Simulation summary

hybrid DFT (HSE06) predicts that Ba2SiSe4 in P21/m has a calculated band-gap energy of 3.31 eV.

r2SCAN+U gives Ba7MnFe6F34 in No. 12 (remark: without LO-TO splitting) a top zone-centre optical mode of 562 cm-1.

DFT (r2SCAN) gives Sm2MoMn3Ge4 in No. 21 a volume per atom of 18.7 Å³/atom.

DFT (r2SCAN) gives BeZn3Te4 in No. 115 (remark: without LO-TO splitting) a top zone-centre optical mode of 455 cm-1.

DFT (r2SCAN) predicts that Ba3SiO5 in No. 215 has an elastic constant C11 of 113 GPa, an elastic constant C12 of 65.3 GPa and an elastic constant C44 of 37.3 GPa.

DFT (r2SCAN) gives ScCr2C2 in Fddd a calculated band-gap energy of 0.00 eV.

DFT (r2SCAN) predicts that ZrMoN in No. 129 has an unscreened Drude plasma frequency ħω_p of 5.03 eV, a lowest of the three principal unscreened plasma energies of 4.71 eV, a lowest plasmon excitation energy of 15.54 eV, an αs (opaque sample) of 48 %, a visible light transmittance of a 10 nm film of 32 % and a hyperbolic bandwidth of 0.00 eV.

r2SCAN with spin–orbit coupling gives C16H12O2S2 in No. 14 a VB spin splitting of 0.00 meV, a linear spin-splitting coefficient for holes of 0.00 eV Å, a magnitude of the conduction-band spin splitting of 0.00 meV and a CB spin-splitting coefficient α of 0.00 eV Å.

PBEsol+DMFT gives CuSe in I4/m a max. long-lived d moment (PM state) of 0.010 μB, a max. instantaneous d moment of 0.436 μB and a quasi-particle mass in units of the bare band mass of 1.008.

r2SCAN with HSE06 band edges predicts that interstitial O in Mg3V2O8 in R-3m (in the growth that favours it most) has a defect formation energy at the valence band maximum (q = +3) of 1.09 eV, a defect formation energy at the valence band maximum (q = +2) of 1.15 eV, a defect formation energy at the valence band maximum (q = +1) of 1.74 eV, a defect formation energy at the valence band maximum (q = 0) of 3.44 eV, a defect formation energy at the valence band maximum (q = -1) of 7.03 eV and a defect formation energy at the valence band maximum (q = -2) of 10.89 eV.

r2SCAN+U gives La4Co3CrO12 in No. 2 an electric field gradient Vzz at Cr of 0.43 ×10²¹ V/m², an EFG asymmetry parameter η at the Cr site of 0.34, a magnitude of the Cr quadrupole coupling constant of 1.54 MHz and a maximum chromium nuclear quadrupole resonance (NQR) frequency of 0.787 MHz.

DFT (r2SCAN) gives the (100) face of Zn3Ga2Sn2SiN8 in No. 7 an E_surf of 1.74 J/m^2.